Calculated properties

tetragonal BaRuSi (barium ruthenium silicide) (P4/nmm, #129) | DFT (r2SCAN) | optical reflectivity R at 450 nm: 38 % | optical reflectivity R at 550 nm: 32 % | optical reflectivity R at 633 nm: 31 % | optical reflectivity R at 650 nm: 31 %
Mg2CuIn (P63/mmc) | DFT (r2SCAN) | optical reflectivity R at 450 nm: 77 % | optical reflectivity R at 550 nm: 75 % | optical reflectivity R at 633 nm: 69 % | optical reflectivity R at 650 nm: 69 %
hexagonal Co-Rh-Ir compound Co6RhIr (P-6m2, #187) | DFT (r2SCAN) | optical reflectivity R at 450 nm: 69 % | optical reflectivity R at 550 nm: 68 % | optical reflectivity R at 633 nm: 66 % | optical reflectivity R at 650 nm: 66 %
orthorhombic Ca-Mg-Al compound CaMg7Al5 (Imm2, #44) | DFT (r2SCAN) | optical reflectivity R at 450 nm: 80 % | optical reflectivity R at 550 nm: 80 % | optical reflectivity R at 633 nm: 80 % | optical reflectivity R at 650 nm: 80 %
orthorhombic Sr-Au-In compound Sr3Au2In9 (Immm, #71) | DFT (r2SCAN) | optical reflectivity R at 450 nm: 65 % | optical reflectivity R at 550 nm: 64 % | optical reflectivity R at 633 nm: 65 % | optical reflectivity R at 650 nm: 65 %
rhombohedral Rh2Se3 (rhodium selenide) (R-3c, #167) | DFT (r2SCAN) | optical reflectivity R at 450 nm: 52 % | optical reflectivity R at 550 nm: 52 % | optical reflectivity R at 633 nm: 49 % | optical reflectivity R at 650 nm: 49 %
rhombohedral La-Y-Mg compound La4YMg2 (R-3m, #166) | DFT (r2SCAN) | optical reflectivity R at 450 nm: 64 % | optical reflectivity R at 550 nm: 67 % | optical reflectivity R at 633 nm: 68 % | optical reflectivity R at 650 nm: 68 %
monoclinic Y6BiSb3Te2 (C2/m, #12) | r2SCAN+rVV10 | optical reflectivity R at 450 nm: 37 % | optical reflectivity R at 550 nm: 35 % | optical reflectivity R at 633 nm: 31 % | optical reflectivity R at 650 nm: 31 %